DFT results

Calculations on I5 In4 Tl1 [No. 71] with PBEsol yield a unit-cell volume (Z = 2) of 792.5 Å³ and a volume per atom of 39.63 Å³.
With BLYP, we obtain for Ag1 Al2 Cu1 O4 [No. 82] a unit cell volume of 202.4 Å³ and a number of atoms in the cell of 16.
With MACE-MPA-0 (machine-learned potential), we obtain for Cu1 Pt1 [No. 141] a volume of the conventional unit cell (Z = 4) of 111.0 Å³ and a volume per atom of 13.88 Å³.
Calculations on Cd2 Se3 Zn1 [No. 9] with PBEsol yield a unit cell volume (24 atoms) of 624.6 Å³.
With AM05, we obtain for Ag3VTe4 [P-43m] a unit-cell volume (Z = 1) of 252.9 Å³ and a volume per atom of 31.61 Å³.
With HSE06, we obtain for RbBr [R3m] a volume of the unit cell (hexagonal axes, Z = 6) of 509.5 Å³.
With r2SCAN+rVV10, we obtain for Bi1 Cu4 O3 [No. 2] a conventional cell volume of 1055 Å³ and a number of formula units Z of 10.
With PBEsol, we obtain for F8 Si1 Zn2 [No. 12] a cell volume of 240.0 Å³, a number of formula units Z of 2 and a volume per atom of 10.91 Å³.